Simulation summary

Task: estimate the r2SCAN+rVV10 result for C$_{16}$H$_{14}$O$_{4}$S$_{2}$ (space group P$\bar{1}$, no. 2).
Answer: electrons per atom (filled shells, C 2p) 2.7, band centre from the valence band top (filled shells, C 2p) -4.98 eV, electrons per atom (filled shells, H 1s) 0.7, band centre from the valence band top (filled shells, H 1s) -5.59 eV, electrons per atom (filled shells, O 2p) 4.4 and band centre from the valence band top (filled shells, O 2p) -3.89 eV

Task: estimate the DFT-PBEsol result for C$_{4}$H$_{14}$Br$_{2}$CoN$_{2}$O$_{6}$ (space group P2$_{1}$/c, no. 14) (remark: without LO-TO splitting).
Answer: top optical phonon 3419 cm⁻¹

Task: estimate the DFT-r2SCAN result for Lu$_{3}$Fe$_{6}$Ge$_{2}$SiC$_{3}$ (space group Cmcm, no. 63).
Answer: net moment 0.00 μB per atom

Task: estimate the PBEsol+DMFT at 600 K with a fixed double counting result for Ni2VAl (space group Fm-3m) (double counting: fixed, kelvin: 600).
Answer: magnetic ions' share of the states at the poorer edge of the gap by DMFT, taken as 0 if there is no gap or a wide band sets it 0.00 %

Task: estimate the DFT-HSE06 result for the random-alloy phase of Cd$_{0.371}$Mg$_{0.629}$Te (space group F$\bar{4}$3m, no. 216).
Answer: calculated band gap 2.60 eV

Q: What does DFT-HSE06 give for CrTi$_{6}$O$_{12}$ (chromium titanium oxide) (space group P$\bar{1}$, no. 2)?
A: The sizes of the largest moments within atomic spheres (Cr) is 2.46 μB and the sizes of the largest moments within atomic spheres (Ti) is 0.70 μB.

Task: estimate the HISS result for MgLi5Mn3Ni3 (space group Imm2).
Answer: net moment 1.16 μB per atom

Task: estimate the DFT-r2SCAN result for intermetallic La$_{2}$Ru$_{2}$GaSn (space group Cm, no. 8).
Answer: shear modulus 35.6 GPa, Young's modulus 91.8 GPa, Poisson ratio 0.29, density 8.08 g/cm³, hydrostatic bulk modulus 71.8 GPa and universal anisotropy index 1.1

Task: estimate the DFT-r2SCAN result for intermetallic MnPd$_{4}$Cu$_{3}$ (space group P4/mmm, no. 123) (remark: metallic, and in good metals electrons carry most of the heat).
Answer: bulk over shear modulus 3.21, longitudinal sound speed 4.75 km/s, transverse sound speed 2.23 km/s, mean sound speed 2.51 km/s, Debye temperature 313 K and minimum lattice thermal conductivity 0.90 W/(m K)

Task: estimate the DFT-HSE06 result for MgB$_{2}$O$_{4}$ (magnesium metaborate) (space group Cccm, no. 66).
Answer: lowest optical phonon at the zone centre (negative if imaginary) 63.40 cm⁻¹

Q: What does r2SCAN+rVV10 give for BaBi$_{2}$F$_{12}$ (barium bismuth fluoride) (space group P$\bar{1}$, no. 2)?
A: The elastic constant (C45) is 1.3 GPa, the elastic constant (C46) is -1.7 GPa and the elastic constant (C56) is -1.6 GPa.

Q: What does r2SCAN with spin–orbit coupling give for CB electrons in PbPdF$_{4}$ (lead palladium fluoride) (space group I4/mcm, no. 140) (remark: The undoped crystal's own electrons and holes change the coefficient by 10 μV/K or more up to 10¹⁸ per cm³ at 900 K, and the second set's often at heavier doping and lower temperature too. Those values hang on the gap, and on giving electrons and holes the same relaxation time. r2SCAN usually makes a gap too narrow. HSE06 gives these bands a gap of 2.87 eV)?
A: The Seebeck coefficient at 900 K (doping 1e+18 per cm³) is -675 μV/K, the Seebeck coefficient at 900 K (doping 1e+19 per cm³) is -490 μV/K, the Seebeck coefficient at 900 K (doping 1e+20 per cm³) is -297 μV/K and the Seebeck coefficient at 900 K (doping 1e+21 per cm³) is -135 μV/K.